Computed values

Compound  Theory  Remark  Calculated bandgap without tail states [eV]
amorphous As22S63.2Te14.8  hybrid DFT (HSE06)  a learned potential made the glass  2.261
Ga7Ge16S77 glass  r²SCAN+D3  a learned potential made the glass  2.047